Simulation summary

Cr2GeN (P63/mmc) by GGA-PBEsol (remark: another spin order may be lower) -> total magnetic moment per formula unit 0.78 Bohr magnetons
beta-MnS (F-43m) by r²SCANh (remark: in its own antiferromagnetic order) -> total magnetic moment per formula unit 0.00 Bohr magnetons
CrBrCl (P4/nmm, #129) by TPSS (remark: another spin order may be lower) -> total magnetic moment per formula unit 4.00 Bohr magnetons
Co2CuIn2 (I4/mmm) by vdW-DF2 (remark: another spin order may be lower) -> total magnetic moment per formula unit 2.78 Bohr magnetons
rock-salt MnO (Fm-3m) by HSE -> total magnetic moment per formula unit 0.00 Bohr magnetons
TlInSe₂ (Fd-3m, #227) by r²SCAN+rVV10 -> total magnetic moment per formula unit 0.00 Bohr magnetons
Sr₃VMoO₇ (I4mm, #107) by r²SCAN (remark: doubtful) -> total magnetic moment per formula unit 0.17 Bohr magnetons
KSbO3-type Bi₃Mn₃O₁₁ by r²SCAN -> total magnetic moment per formula unit 8.00 Bohr magnetons
Cr₂SiO₄ (Fddd, #70) by GGA-PBE -> total magnetic moment per formula unit 0.00 Bohr magnetons
Nb₂CH (P3m1, #156) by r²SCAN -> total magnetic moment per formula unit 0.00 Bohr magnetons
Na3LiCrO4 (P-1) by PBE+U (remark: another spin order may be lower) -> total magnetic moment per formula unit 2.00 Bohr magnetons
Rb₂HgSiS₄ (I-42m, #121) by r²SCAN -> total magnetic moment per formula unit 0.00 Bohr magnetons
DyIr₂Si (I4₁/amd, #141) by GGA-PBE (remark: 4f moments left out) -> total magnetic moment per formula unit 0.00 Bohr magnetons
PdCu₃Be₂ (P4/mmm, #123) by r²SCAN -> total magnetic moment per formula unit 0.00 Bohr magnetons
KSrCaNClF (P3m1) by r²SCAN -> total magnetic moment per formula unit 0.00 Bohr magnetons
Mn₆TeSe₅ (R32, #155) by r²SCAN -> total magnetic moment per formula unit 0.00 Bohr magnetons
Rh₄Co₂In₂BC (I4/mmm, #139) by SCAN (remark: another spin order may be lower) -> total magnetic moment per formula unit 2.62 Bohr magnetons
CrBr₂·2H₂O (C2/m, #12) by r²SCAN+U+rVV10 -> total magnetic moment per formula unit 4.00 Bohr magnetons
MnNb2O6 (Pbcn) by r²SCAN+D4 (remark: in its own antiferromagnetic order) -> total magnetic moment per formula unit 0.00 Bohr magnetons
MoGe (P2₁3, #198) by r²SCAN -> total magnetic moment per formula unit 0.00 Bohr magnetons
Cs₂KCuF₆ (Fm-3m, #225) by DFT-LDA (remark: other calculations of this phase find no net moment) -> total magnetic moment per formula unit 1.98 Bohr magnetons
Rb4Mo14N21 (P-6) by GGA-PBEsol -> total magnetic moment per formula unit 0.00 Bohr magnetons
KGdO₂ (R-3m, #166) by r²SCAN -> total magnetic moment per formula unit 0.00 Bohr magnetons
BiPdSe (P2₁3, #198) by GGA-PBEsol -> total magnetic moment per formula unit 0.00 Bohr magnetons
BC₃N (P3m1, #156) by r²SCAN -> total magnetic moment per formula unit 0.00 Bohr magnetons
MnCo₂Al₄ (R-3m, #166) by GGA-PBEsol (remark: other calculations of this phase find no net moment) -> total magnetic moment per formula unit 3.06 Bohr magnetons
Na₈CrO₆ (P6₃cm, #185) by r²SCAN (remark: another spin order may be lower) -> total magnetic moment per formula unit 2.00 Bohr magnetons
Sc₃CdN (Pm-3m, #221) by r²SCAN -> total magnetic moment per formula unit 0.00 Bohr magnetons
FeAu₄PdSb (P4/mmm, #123) by HSE (remark: not the ground state) -> total magnetic moment per formula unit 0.00 Bohr magnetons
β-YF3-type GdF₃ by PBEsol+SOC -> total magnetic moment per formula unit 6.95 Bohr magnetons
Na₂MnS₂ (Ibam, #72) by r²SCAN+rVV10 -> total magnetic moment per formula unit 0.00 Bohr magnetons
Fe₄Ru₂O₁₁ (Cc, #9) by r²SCAN+U -> total magnetic moment per formula unit 0.00 Bohr magnetons